DFT results

When Bi2Pd2Pt in R-3m is calculated with r²SCAN, the Bader partial charge averaged over Pd sites is -0.30 e, the Bader partial charge averaged over Pt sites is -0.70 e and the Bader partial charge averaged over Bi sites is 0.65 e. We ran r²SCAN on NiRuSe4 in P21/c and found that its Bader partial charge averaged over Ni sites is 0.62 e, its Bader partial charge averaged over Ru sites is 0.42 e and its Bader partial charge averaged over Se sites is -0.26 e. We ran r²SCAN on Na3Pa2TaN6 in C2/m and found that its Bader partial charge averaged over Na sites is 0.85 e, its Bader partial charge averaged over Pa sites is 2.51 e, its Bader partial charge averaged over Ta sites is 2.55 e and its Bader partial charge averaged over N sites is -1.69 e. When AuHfZr2 in P4/mmm is calculated with r²SCAN, the Bader partial charge averaged over Hf sites is 0.16 e, the Bader partial charge averaged over Zr sites is 0.63 e and the Bader partial charge averaged over Au sites is -1.42 e. When O7Ti3Tl2 in P21/m is calculated with r²SCAN, the Bader partial charge averaged over Tl sites is 0.75 e, the Bader partial charge averaged over Ti sites is 2.31 e and the Bader partial charge averaged over O sites is -1.21 e. We ran r2SCAN+rVV10 on C8H10BLiO10 in P-1 and found that its Bader partial charge averaged over Li sites is 0.92 e, its Bader partial charge averaged over H sites is 0.04 e, its Bader partial charge averaged over B sites is 2.42 e, its Bader partial charge averaged over C sites is 1.11 e and its Bader partial charge averaged over O sites is -1.26 e. We ran r²SCAN on NiUS3 in Pnma and found that its Bader partial charge averaged over Ni sites is 0.59 e, its Bader partial charge averaged over U sites is 2.14 e and its Bader partial charge averaged over S sites is -0.91 e. When Cu2GeO3 in Cc is calculated with r²SCAN, the Bader partial charge averaged over Cu sites is 0.67 e, the Bader partial charge averaged over Ge sites is 2.41 e and the Bader partial charge averaged over O sites is -1.25 e. We ran r²SCAN on LaPdRhSbSn in P4/nmm and found that its Bader partial charge averaged over La sites is 1.60 e, its Bader partial charge averaged over Rh sites is -1.12 e, its Bader partial charge averaged over Pd sites is -0.59 e, its Bader partial charge averaged over Sn sites is 0.25 e and its Bader partial charge averaged over Sb sites is -0.15 e. We ran r²SCAN on GeNa2OS2 in Cmc21 and found that its Bader partial charge averaged over Na sites is 0.87 e, its Bader partial charge averaged over Ge sites is 1.90 e, its Bader partial charge averaged over O sites is -1.33 e and its Bader partial charge averaged over S sites is -1.15 e. When Ir2TaZn in I4/mmm is calculated with r²SCAN, the Bader partial charge averaged over Ta sites is 1.70 e, the Bader partial charge averaged over Ir sites is -1.07 e and the Bader partial charge averaged over Zn sites is 0.44 e. We ran r²SCAN on ordered Mg0.625Zn0.375 in I4/mcm and found that its Bader partial charge averaged over Mg sites is 1.40 e and its Bader partial charge averaged over Zn sites is -2.33 e. When Ba3F12In2 in P4/mbm is calculated with r²SCAN, the Bader partial charge averaged over Ba sites is 1.75 e, the Bader partial charge averaged over In sites is 2.19 e and the Bader partial charge averaged over F sites is -0.80 e. We ran r2SCAN+rVV10 on Ba6I3PTe2 in C2/m and found that its Bader partial charge averaged over Ba sites is 1.29 e, its Bader partial charge averaged over P sites is -2.01 e, its Bader partial charge averaged over Te sites is -1.50 e and its Bader partial charge averaged over I sites is -0.92 e. We ran r2SCAN+U on CaZnMn3Si5O15 in P-1 and found that its Bader partial charge averaged over Ca sites is 1.64 e, its Bader partial charge averaged over Zn sites is 1.39 e, its Bader partial charge averaged over Mn sites is 1.58 e, its Bader partial charge averaged over Si sites is 3.32 e and its Bader partial charge averaged over O sites is -1.63 e. We ran r2SCAN+U+rVV10 on Cl6LiMoTl2 in R-3m and found that its Bader partial charge averaged over Li sites is 0.91 e, its Bader partial charge averaged over Tl sites is 0.81 e, its Bader partial charge averaged over Mo sites is 1.74 e and its Bader partial charge averaged over Cl sites is -0.71 e.